First-principles data

Crystal, Method, Energy above the binaries [meV per atom]
"3 × 10¹⁶ cm⁻³ doped, 1.4 µm thick Al₃InP₄ layer", DFT-PBEsol, 8.6